Calculated properties

formula & space group & functional & result \\
\hline
Yb4Ni10Ga21 & C2/m & DFT-r2SCAN & cell volume V (70 atoms) 1049 Å³ \\
ZrSnO4 & Cmmm & rigid-ion Morse (force field) & cell volume V (Z = 2) 148.6 Å³ \\
BiAsO3 & P2_1/c & r2SCAN+D4 & cell volume V 336.4 Å³; number of formula units Z 4 \\
Cs3TaO4 & Pmmn & r2SCAN+rVV10 & cell volume V (Z = 2) 389.9 Å³ \\
MgZn2Cd2Te5 & P1 & DFT-r2SCAN & cell volume V 321.3 Å³; number of atoms in the cell 10 \\
WNb2CN2 & P-6m2 & DFT-PBE & cell volume V (Z = 1) 65.42 Å³; volume per atom 10.90 Å³ \\
In3GaTe4 & Pmmm & DFT-r2SCAN & cell volume V 233.3 Å³; number of atoms in the cell 8; volume per atom 29.16 Å³ \\
ZrTaNb2N4 & P4mm & DFT-PBE & cell volume V (Z = 1) 88.90 Å³ \\
YCuAg & C2/m & DFT-r2SCAN & cell volume V (Z = 4) 235.6 Å³ \\
KCuP & P63/mmc & r2SCAN+rVV10 & cell volume V (Z = 2) 133.2 Å³; volume per atom 22.20 Å³ \\
Fr2CoCrS4 & Fddd & r2SCAN+rVV10 & cell volume V (Z = 8) 1889 Å³ \\
Rb2Ni3S4 & Fmmm & DFT-PBE & cell volume V 841.0 Å³; number of atoms in the cell 36; volume per atom 23.36 Å³ \\
Ti2AgAl & P4/mmm & PET-OMat-S (machine-learned potential) & cell volume V 66.54 Å³; number of atoms in the cell 4 \\
NaLuAs2O7 & C2 & SevenNet-l3i5 (machine-learned potential) & cell volume V 317.8 Å³; number of formula units Z 2; volume per atom 14.44 Å³ \\
HgZn3S2Se2 & Cm & DFT-r2SCAN & cell volume V 723.9 Å³; number of atoms in the cell 32; volume per atom 22.62 Å³ \\
Cs4Au7Sn2 & R-3m & PET-OMat-S (machine-learned potential) & cell volume V (hexagonal axes) 1289 Å³; number of formula units Z 3 \\